First-principles data

Ta₃Mo₅ in No. 71 / DFT (r2SCAN) / Ta 5d electron count per atom (filled states): 3.9 / occupied Ta 5d band center relative to the Fermi level: -2.24 eV / Mo 4d electron count per atom (filled states): 5.3 / occupied Mo 4d band center relative to the Fermi level: -2.29 eV
PdAuO₂ in No. 12 / DFT (r2SCAN) / minimum gold–oxygen bond distance d_min: 2.00 Å / minimum palladium–oxygen bond distance d_min: 2.02 Å
Rb₃Ba₂PaO₆ in No. 12 / DFT (r2SCAN) / bandgap (r2SCAN, SOC not included): 3.63 eV
R-3m BaTiF6(10-10) on P42/nmc HfO2(001) / r²SCAN+rVV10 / work of separation per unit area: 1.18 J m⁻² / shortest interatomic distance across the interface: 1.91 Å / interfacial dipole: -0.674 eV
Au2Cu3In in P-62m / PET-OMat-S (machine-learned potential) / incompressibility: 122 GPa
YSc2In2N5 in Cm, +1.5% biaxial strain in the (001) plane / DFT-PBEsol / strain-induced change in total energy: 5.924 meV atom⁻¹ / average of the two in-plane principal stresses (tension taken as positive): 4.955 GPa
Eu2(CN2)F2 in P-3m1 / DFT (r2SCAN) / minimum carbon–nitrogen bond distance d_min: 1.23 Å / minimum europium–fluorine bond distance d_min: 2.49 Å
V6MnGa in Pm-3 / DFT (r2SCAN) / saturation magnetization: 0.016 T / degree of spin polarisation at the Fermi energy: 2 %
CaMnSnBr6 in P-31c / r²SCAN+U+rVV10 / avg. Bader vol. (Ca): 13.6 Å^3 / avg. Bader vol. (Mn): 12.3 Å^3 / avg. Bader vol. (Sn): 23.8 Å^3 / avg. Bader vol. (Br): 37.8 Å^3
H3OBr in R3m, N substituting for O, 1 in 9 / HSE06+D3(BJ) / computed max. energy gap near EF: 4.154 eV / computed occupied-unoccupied gap: 1.519 eV / total magnetic moment per cell: 1 μB
AgZn₅Ga₂ in No. 139 / DFT (r2SCAN) / Ag 4d partial density of states at the Fermi level per eV per Ag atom: 0.048 / Zn 3d partial density of states at the Fermi level per eV per Zn atom: 0.008 / Ga 4s partial density of states at the Fermi level per eV per Ga atom: 0.099 / Ga 4p partial density of states at the Fermi level per eV per Ga atom: 0.35
Fd-3m LaPt2(110) on F-43m BeTe(110) / r²SCAN+rVV10 with HSE06 band edges (remark: this method failed a lab check: a barrier's change between two metals on one substrate) / Schottky barrier height for electrons: 1.65 eV / Schottky barrier height for holes: 0.734 eV